DFT-r2SCAN predicts that intermetallic In₂GaSn₃ [Cmmm] has a CIELAB lightness L* of 95, an a* value of 0.00, a b* of -1 and a CIELAB chroma C* of 1.